tetragonal Mg3CoAu2 intermetallic [P4/mmm] by MN15-L -> density of states within about 0.2 eV of the Fermi level 0.384 states/eV per atom
monoclinic CaCoTeO6 [C2] by r2SCAN+U shifted to the HSE06 gap -> refractive index at 589 nm (at 17° from c) 2.06, refractive index at 589 nm (at 18° from a) 2.30, refractive index at 589 nm (along b) 2.38
hexagonal silver cobalt oxide [P63/mmc], O-site N (NO), site 4f at 1/3 2/3 0.16, in the growth that favours it most by r2SCAN with HSE06 band edges -> formation energy with Fermi level at valence band top (charge -1) 4.64 eV
tetragonal Ba2Ir3AgSn4 intermetallic [P-4m2] by r2SCAN -> lattice constant a 4.754 Å, lattice constant c 10.66 Å
CaTaN2 [R-3m] by HISS+SOC -> density of states within about 0.2 eV of the Fermi level 0.254 states/eV per atom, mean Fermi velocity 7.276 10⁵ m/s
orthorhombic ordered Ta0.375Nb0.625P [Amm2], Nb-site W (WNb) (site 3 of 4), 1 in 10 by HSE06 (remark: doubtful: it includes the strain energy of another functional's geometry) -> substitution energy 1.36 eV
trigonal SiGe2 [P-3m1] by HSE06 -> computed smallest direct gap 1.376 eV
Cu3Fe4V6O24 [P1] by HSE06 -> computed least direct gap 3.36 eV